DFT results

AgMgInF6 (P42nm), holes by r²SCAN with spin–orbit coupling (remark: The holes are so heavy that they may hop rather than move in bands, which the calculation assumes) => highest power factor over relaxation time (300 K) 25 ×10¹⁰ W/(m K² s), highest power factor over relaxation time (600 K) 24 ×10¹⁰ W/(m K² s), highest power factor over relaxation time (900 K) 20 ×10¹⁰ W/(m K² s)
SnSiO3 (R-3), holes by r²SCAN with spin–orbit coupling => highest power factor over relaxation time (300 K) 2.7 ×10¹⁰ W/(m K² s), highest power factor over relaxation time (600 K) 7.5 ×10¹⁰ W/(m K² s), highest power factor over relaxation time (900 K) 13 ×10¹⁰ W/(m K² s)
trigonal Te (P3121), holes by HSE06 with spin–orbit coupling => highest power factor over relaxation time (300 K) 31 ×10¹⁰ W/(m K² s), highest power factor over relaxation time (600 K) 85 ×10¹⁰ W/(m K² s), highest power factor over relaxation time (900 K) 140 ×10¹⁰ W/(m K² s)
As2TeSe2 (R3m), conduction-band electrons by r²SCAN with spin–orbit coupling (remark: The undoped crystal's own electrons and holes change the coefficient by 10 μV/K or more up to 10¹⁸ per cm³ at 600 K and up to 10¹⁹ at 900 K, and the second set's often at heavier doping and lower temperature too. Those values hang on the gap, and on giving electrons and holes the same relaxation time. r2SCAN usually makes a gap too narrow. HSE06 gives these bands a gap of 0.69 eV) => highest power factor over relaxation time (300 K) 17 ×10¹⁰ W/(m K² s), highest power factor over relaxation time (600 K) 55 ×10¹⁰ W/(m K² s), highest power factor over relaxation time (900 K) 100 ×10¹⁰ W/(m K² s)
CuAuGa2S4 (I-4), holes by r²SCAN with spin–orbit coupling (remark: The undoped crystal's own electrons and holes change the coefficient by 10 μV/K or more up to 10¹⁹ per cm³ at 900 K, and the second set's often at heavier doping and lower temperature too. Those values hang on the gap, and on giving electrons and holes the same relaxation time. r2SCAN usually makes a gap too narrow. HSE06 gives these bands a gap of 1.59 eV) => highest power factor over relaxation time (with a coefficient of at least 100 microvolt per K, 300 K) 11 ×10¹⁰ W/(m K² s)
barium aluminum silicate (P-3), holes by r²SCAN with spin–orbit coupling (remark: The holes are so heavy that they may hop rather than move in bands, which the calculation assumes) => highest power factor over relaxation time (300 K) 13 ×10¹⁰ W/(m K² s), highest power factor over relaxation time (600 K) 14 ×10¹⁰ W/(m K² s), highest power factor over relaxation time (900 K) 15 ×10¹⁰ W/(m K² s)
layered perovskite K2MgF4, conduction-band electrons by HSE06 with spin–orbit coupling => highest power factor over relaxation time (300 K) 3.1 ×10¹⁰ W/(m K² s), highest power factor over relaxation time (600 K) 8.7 ×10¹⁰ W/(m K² s), highest power factor over relaxation time (900 K) 16 ×10¹⁰ W/(m K² s)
BaGa2H2 (P-3m1), holes by r²SCAN with spin–orbit coupling (remark: The undoped crystal's own electrons and holes change the coefficient by 10 μV/K or more up to 10²⁰ per cm³ at 300 K, up to 10²⁰ at 600 K and up to 10²⁰ at 900 K, and the second set's often at heavier doping and lower temperature too. Those values, of which some even have their sign reversed, hang on the overlap, and on giving electrons and holes the same relaxation time. r2SCAN can close a real gap. HSE06 gives these bands no gap) => highest power factor over relaxation time (300 K) 2.4 ×10¹⁰ W/(m K² s), highest power factor over relaxation time (600 K) 8.4 ×10¹⁰ W/(m K² s), highest power factor over relaxation time (900 K) 18 ×10¹⁰ W/(m K² s)